First-principles data

formula  space group  theory  result
Ba2Mn3O8  C2/m  HSE06  largest unsigned sphere-projected magnetic moment among manganese sites 2.65 μB
Cu3S2  P-42_1m  HSE06  largest unsigned sphere-projected magnetic moment among copper sites 0.21 μB; largest unsigned sphere-projected magnetic moment among sulfur sites 0.18 μB
Fe2(NH3)10OCl4·8NH3  P-1  HSE06  largest unsigned sphere-projected magnetic moment among iron sites 3.78 μB
Li4Fe2WTeO12  P1  HSE06  largest unsigned sphere-projected magnetic moment among iron sites 3.32 μB; largest unsigned sphere-projected magnetic moment among oxygen sites 0.15 μB
RaGdFe2O5  P4/mmm  HSE06  largest unsigned sphere-projected magnetic moment among gadolinium sites 6.92 μB; largest unsigned sphere-projected magnetic moment among iron sites 3.76 μB
KCrAs2O7  P-1  HSE06  largest unsigned sphere-projected magnetic moment among chromium sites 2.46 μB
Ce4CBr2Cl3  C2/m  HSE06  largest unsigned sphere-projected magnetic moment among cerium sites 1.02 μB
KMnICl2  P2_1/m  HSE06  largest unsigned sphere-projected magnetic moment among manganese sites 4.34 μB
InRuI6  C2  HSE06  largest unsigned sphere-projected magnetic moment among ruthenium sites 0.81 μB
Rb3Tl4Cl8  C2/m  HSE06  largest unsigned sphere-projected magnetic moment among thallium sites 0.30 μB
C32H28Br2CuN4  P-1  HSE06  largest unsigned sphere-projected magnetic moment among copper sites 0.61 μB
AgCu(NH3)4(SCN)3  C2/m  HSE06  largest unsigned sphere-projected magnetic moment among copper sites 0.71 μB